Calculated properties

## B in place of Si at the interface of NiSi2(110) on Si(110), 1.59×10¹⁴ per cm²
HSE results
remark: a nearly equal site gives another shift; an idealized interface; the same calculation in r2SCAN failed its lab check
energy on the substitutional site in the interior of Si relative to the main interface site: 0.82 eV
substitutional impurity energy in the third atomic plane of silicon, referenced to the principal interface site: 0.25 eV
substitutional impurity energy in the second atomic plane of silicon, referenced to the principal interface site: 0.00 eV
energy of the substitutional solute in the first atomic layer on the Si side, relative to the primary interface site: -0.01 eV
E_rel (Si site, NiSi₂ interior, main interface site = 0): 1.19 eV